Computed values

Formula	Symmetry	Functional	Strongest infrared line [cm-1]	Strongest infrared line's intensity [km/mol]	Total infrared intensity [km/mol]	Highest polar longitudinal frequency [cm-1]
Ba2 Mg2 O1 Sb2	P63/mmc, hexagonal	r2SCAN+rVV10 and r2SCAN	269	1783	3368	638